## Si5Ge3 (space group P-43m)
DFT (r2SCAN) results
unit cell volume: 169.1 Å³
number of atoms in the cell: 8

## Rb₂SnBr₃Cl₃ (space group Fmm2)
r2SCAN+D3(BJ)-ATM results
unit cell volume: 1121 Å³
number of formula units Z: 4

## CdSn2Cl6 (space group P-31m)
DFT (LDA) results
unit cell volume: 235.0 Å³
number of atoms in the cell: 9

## BaSn3Pd (space group I4mm)
SCAN+rVV10 results
unit cell volume: 266.5 Å³
number of formula units Z: 2

## BaSrZr₂O₆ (space group Imm2)
DFT (r2SCAN) results
unit cell volume: 288.1 Å³
number of atoms in the cell: 20
volume per atom: 14.40 Å³

## ZrPtAg (space group I4mm)
OFR2 results
unit cell volume: 106.5 Å³
number of atoms in the cell: 6

## CrB-type scandium monosilicide (space group Cmcm)
HSE06+D3 results
unit cell volume: 137.0 Å³
number of atoms in the cell: 8

## A-site-ordered perovskite SrCu₃Ru₄O₁₂
DFT (r2SCAN) results
unit cell volume (Z = 2): 412.4 Å³
volume per atom: 10.31 Å³

## Ir8Li3CuGe4 (space group I4/mmm)
PET-OMAD-S (machine-learned potential) results
unit cell volume: 414.1 Å³
number of atoms in the cell: 32

## beta-strontium carbodiimide
CHGNet 0.3.0 (machine-learned potential) results
unit cell volume (hexagonal axes, Z = 3): 211.4 Å³

## Cr3Fe3BP2 (space group P-62m)
DFT (r2SCAN) results
unit cell volume (Z = 1): 98.55 Å³
volume per atom: 10.95 Å³

## Mg2Au3Zn4 (space group C2/m)
DFT (r2SCAN) results
unit cell volume: 286.2 Å³
number of formula units Z: 2